Simulation summary

r2SCAN meta-GGA predicts that CaPtSn (Pnma, no. 62) has a highest lattice vibrational frequency of 212 cm^-1, a first moment of the normalized phonon density of states of 127 cm^-1, an equivalent Debye temperature for the first phonon frequency moment of 244 K, a max. phononic bandgap width of 0 cm^-1, a vibrational energy at 0 K of 23.6 meV atom⁻¹ and a cV(298 K) of 0.204 J/g·K. r2SCAN meta-GGA predicts that Sr₂LaZn₉ (R-3m, no. 166) has a R at λ = 450 nm of 59 %, a R at λ = 550 nm of 68 %, a R at λ = 633 nm of 73 % and a R at λ = 650 nm of 74 %. HSE06 hybrid DFT gives the (0001) surface of CaIr2P2 (P3221) (ending in half a plane of CaIr over P, from the bulk band edges) a surface ionization energy of 4.60 eV. r2SCAN meta-GGA predicts that Sr₂CaMoN₄ (Pmn2₁, no. 31) has a principal component of the electric field gradient at the strontium site of -4.69 ×10²¹ V/m², an EFG asymmetry parameter η at the Sr site of 0.16, a Sr quadrupolar coupling constant CQ (absolute value) of 34.6 MHz, a highest Sr NQR frequency of 5.75 MHz, a principal component of the electric field gradient at the calcium site of 1.66 ×10²¹ V/m² and an EFG asymmetry parameter η at the Ca site of 0.23. r2SCAN meta-GGA predicts that ordered Sc₁.₅In₀.₅N (P6₃/mmc, no. 194) has a shear modulus G of 93 GPa and a modulus of elasticity of 225 GPa. r2SCAN meta-GGA predicts that LaScO₃ (Imma, no. 74) has an optical dielectric constant of 4.67, a wavenumber of the lowest optical phonon at the Γ point of 79 cm^-1, a maximum zone-center phonon frequency with LO-TO splitting of 694 cm^-1 and an average polar-mode frequency ⟨ω⟩ of 107 cm^-1. r2SCAN+U gives Ba₃FeSbO₇ (I4mm, no. 107) (temp. 300 K) a κ-weighted median phonon group velocity for transport along the least conductive direction of 2.2 km s⁻¹ and a median lifetime of heat-carrying phonons along the direction of lowest thermal conductivity of 38 ps. PET-OMat-S (machine-learned potential) gives V₂CrCo (P4/mmm, no. 123) (remark: without LO-TO splitting) a highest Γ-point phonon frequency of 342 cm^-1. r2SCAN+rVV10 gives Ibam V6Si5(110) on Fm-3m Pt(111) an interface separation energy of 5.01 J m⁻², a shortest interatomic distance across the interface of 2.30 angstrom and a work function of the film minus that of the substrate of -0.855 eV. HSE06 hybrid DFT gives BaMgPO₄F (C2/c, no. 15) (remark: without LO-TO splitting) a highest Γ-point phonon frequency of 1047 cm^-1. r2SCAN+rVV10 predicts that Tl5PaS6 (C2/m) has an average QTAIM atomic volume of Tl of 27.3 Å3, an average QTAIM atomic volume of Pa of 18.9 Å3 and an average QTAIM atomic volume of S of 27.3 Å3. r2SCAN meta-GGA gives Ca₂Pd₂Ge₃ (Cmcm, no. 63) a L* of 71, a CIE a* of 2, a yellowness (b*) of -1 and a C* of 3. derived from HSE06, and from the study of self-trapping (r2SCAN+rVV10, with the carrier's self-interaction removed), with any spin-orbit correction predicts that TlSnS₃ (P-1, no. 2) has a calculated bandgap with any SOC correction, minus the depth of the hole polaron level of 1.08 eV. PBEsol + spin-orbit coupling gives In₃SbTe₂ (Immm, no. 71) a root-mean-square Fermi velocity of 1.12 ×10⁶ m/s, an ω_log of 9.6 meV, an α²F(ω)/ω-weighted RMS phonon energy of 11 meV, a λ⟨ω²⟩ of 48 meV², a λ-weighted median phonon energy of 11 meV and a maximum phonon energy of 17 meV. HSE06 hybrid DFT predicts that Cd₄MnSeTe₄ (R3m, no. 160) (remark: not the ground state) has a net spin moment of 0.50 Bohr magnetons per atom. r2SCAN meta-GGA predicts that pyrite-type MnSe₂ (Pa-3, no. 205) has a mean local plus induced spin moment per Mn atom of 4.85 Bohr magnetons. r2SCAN meta-GGA predicts that Sc₂CuAgSn₂ (P3m1, no. 156) has a product of resistivity and electron mean free path along the least favourable axis of 113 ×10⁻¹⁶ Ω m². r2SCAN meta-GGA gives ordered Ga₀.₅Al₀.₅F₃ (R-3, no. 148) (temp. 600 K) a κL along a in a single 100 nm grain of 4.6 W/(m·K), an intragranular κ_lat along the b axis (grain size 100 nm) of 4.6 W/(m·K) and a lattice contribution to the thermal conductivity along c within one grain of size 100 nm of 6.0 W/(m·K). r2SCAN, with independent particles predicts that ScTaPt₆ (P4/mmm, no. 123) has a film extinction coefficient at 193 nm of 2.12 and an index of refraction of the film at 193 nm of 1.34. HSE06 hybrid DFT gives Li4ZnNpO6 (C2) a calculated smallest direct band-gap energy Eg,dir of 4.00 eV. r2SCAN+rVV10 shifted to the HSE06 gap gives Cs₄PdP₂Se₈ (P2₁/c, no. 14) a RI at 589 nm (vibration direction 28° from a) of 2.26, a refractive index nb at 589 nm of 2.28 and a n(589 nm) at 29° from c of 2.52. r2SCAN+rVV10 gives BaAgZnBi₂ (I-4m2, no. 119) an imaginary part of the interband dielectric function at 0.5 eV of 27, an imaginary part of the interband dielectric function at 0.75 eV of 19, an imaginary part of the interband dielectric function at 1 eV of 11, an imaginary part of the interband dielectric function at 1.25 eV of 12, an imaginary part of the interband dielectric function at 1.5 eV of 13 and an imaginary part of the interband dielectric function at 2 eV of 12. EAM (force field) predicts that W5Ta (P4/mmm) has an atomic volume of 16.1 A^3/atom. r2SCAN meta-GGA predicts that Ca₂CdTe₃ (P-3m1, no. 164) (keeping the Ca₂MgTe₃ lattice) has a lowest optical phonon frequency at Γ (imaginary shown as negative) of 57.83 cm^-1, a mean electronic dielectric constant ε∞ of 7.328 and a polarization-averaged long-wavelength refractive index of 2.707. r2SCAN+U predicts that KFeBP₂O₈(OH) (P2₁/c, no. 14) has a principal component of the electric field gradient at the potassium site of -1.19 ×10²¹ V/m², an EFG asymmetry parameter η at the K site of 0.60, a K quadrupolar coupling constant CQ (absolute value) of 1.73 MHz, a highest K NQR frequency of 0.916 MHz, a principal component of the electric field gradient at the iron site of 2.36 ×10²¹ V/m² and an EFG asymmetry parameter η at the Fe site of 0.86. r2SCAN meta-GGA gives NiAs-type IrSn a N(E) within ~0.2 eV of EF of 0.366 states/eV per atom, a mean carrier speed at the Fermi energy of 8.327 10⁵ m/s, a G_VRH of 61.95 GPa, a polycrystalline Young's modulus (Hill) of 165.9 GPa, an elastic stiffness coefficient c11 of 211.4 GPa and an elastic stiffness coefficient c12 of 144.9 GPa. r2SCAN meta-GGA gives Bi₇Ru₁₆AsO₄₈ (Cm, no. 8) a shear modulus G of 57 GPa and a modulus of elasticity of 149 GPa. r2SCAN+rVV10 gives CsPbInCl6 (P312) an electron band mass of 1.30 m_0. r2SCAN+rVV10 predicts that La4AsSe2S (P2/m) has an elastic tensor component C46 of 27.5 GPa. r2SCAN meta-GGA predicts that half-Heusler LiZnAs (F-43m) (at 300 K) has a lattice thermal conductivity of 6.7 W/(m·K), a lattice thermal conductivity κ_pure of isotopically pure material of 6.9 W/(m·K), a lattice thermal conductivity at a grain size of 100 nm of 4.5 W/(m·K), a thermal diffusivity α (lattice only) of 3.0 mm²/s, a CV/V of 2.19 MJ/(m³ K) and a heat-capacity-weighted anharmonic linewidth-to-frequency ratio in percent of 1.5. r2SCAN+rVV10 with HSE06 band edges gives a Fm-3m MgO(100)/Fm-3m Mg₂Si(110) junction a barrier height for holes going from the film to the substrate of -3.34 eV and a barrier height for electrons going from the substrate to the film of 2.81 eV. DFT-LDA gives ordered Ga₀.₅Al₀.₅As₀.₂₅Sb₀.₇₅ (C2, no. 5) (remark: doubtful: it includes the strain energy of another functional's geometry) a ΔHf of -0.19 eV atom⁻¹.